Ca₃Mg₃InGa₂ [P6̄2m] | r2SCAN | energy above hull (E_hull): 14 meV atom⁻¹ | cohesive energy of the solid: 2.55 eV atom⁻¹ | DOS at EF: 0.50 per eV per atom | bare electronic specific heat coefficient γ: 10.71 mJ/(mol K²) | ρ: 3.27 g/cm3
FeNi2Rh9 [P4/mmm] | r2SCAN | energy above hull (E_hull): 29 meV atom⁻¹ | cohesive energy of the solid: 5.26 eV atom⁻¹ | DOS at EF: 0.94 per eV per atom | bare electronic specific heat coefficient γ: 26.5 mJ/(mol K²) | ρ: 11.47 g/cm3
SrCoGe₂ [R3̄m] | r2SCAN | energy above hull (E_hull): 86 meV atom⁻¹ | cohesive energy of the solid: 3.92 eV atom⁻¹ | DOS at EF: 0.56 per eV per atom | bare electronic specific heat coefficient γ: 5.32 mJ/(mol K²) | ρ: 6.02 g/cm3
ordered Hf₀.₂₅Zr₀.₇₅ [Pmm2] | r2SCAN | energy above hull (E_hull): 35 meV atom⁻¹ | cohesive energy of the solid: 5.85 eV atom⁻¹ | DOS at EF: 0.71 per eV per atom | bare electronic specific heat coefficient γ: 1.67 mJ/(mol K²) | ρ: 8.09 g/cm3 | DFT+SOC formation energy: 0.011 eV atom⁻¹
Ti₉Zn₂Al [P4/mmm] | r2SCAN | energy above hull (E_hull): 24 meV atom⁻¹ | cohesive energy of the solid: 4.22 eV atom⁻¹ | DOS at EF: 0.98 per eV per atom | bare electronic specific heat coefficient γ: 27.8 mJ/(mol K²) | ρ: 5.01 g/cm3
Rb₃Cu₂InF₉ [C2/m] | r²SCAN+U | energy above hull (E_hull): 39 meV atom⁻¹ | DOS at EF: 0.06 per eV per atom | bare electronic specific heat coefficient γ: 2.0 mJ/(mol K²) | ρ: 4.91 g/cm3
LaPtAl6 [P4/mmm] | r2SCAN | energy above hull (E_hull): 0.0 meV atom⁻¹ | cohesive energy of the solid: 4.55 eV atom⁻¹ | DOS at EF: 0.22 per eV per atom | bare electronic specific heat coefficient γ: 4.16 mJ/(mol K²) | ρ: 5.27 g/cm3 | DFT+SOC formation energy: -0.656 eV atom⁻¹
TaFe₄Ag [F4̄3m] | r2SCAN | energy above hull (E_hull): 164 meV atom⁻¹ | cohesive energy of the solid: 4.79 eV atom⁻¹ | DOS at EF: 1.17 per eV per atom | bare electronic specific heat coefficient γ: 16.62 mJ/(mol K²) | ρ: 10.54 g/cm3 | DFT+SOC formation energy: 0.120 eV atom⁻¹
Zr₃Ni [P4/mmm] | r2SCAN | energy above hull (E_hull): 60 meV atom⁻¹ | cohesive energy of the solid: 5.60 eV atom⁻¹ | DOS at EF: 0.81 per eV per atom | bare electronic specific heat coefficient γ: 7.60 mJ/(mol K²) | ρ: 7.05 g/cm3
Rh₂CuSn [P4/mmm] | r2SCAN | energy above hull (E_hull): 100 meV atom⁻¹ | cohesive energy of the solid: 4.78 eV atom⁻¹ | DOS at EF: 0.49 per eV per atom | bare electronic specific heat coefficient γ: 4.60 mJ/(mol K²) | ρ: 11 g/cm3 | DFT+SOC formation energy: -0.265 eV atom⁻¹
TaSe₃ [P2₁/m] | r²SCAN+rVV10 | energy above hull (E_hull): 40 meV atom⁻¹ | cohesive energy of the solid: 4.83 eV atom⁻¹ | DOS at EF: 0.24 per eV per atom | bare electronic specific heat coefficient γ: 2.24 mJ/(mol K²) | ρ: 8.13 g/cm3 | DFT+SOC formation energy: -0.718 eV atom⁻¹
ordered FeRh₂In₀.₅Al₀.₅ [P4/mmm] | r2SCAN | energy above hull (E_hull): 7 meV atom⁻¹ | cohesive energy of the solid: 5.18 eV atom⁻¹ | DOS at EF: 0.41 per eV per atom | bare electronic specific heat coefficient γ: 3.92 mJ/(mol K²) | ρ: 9.77 g/cm3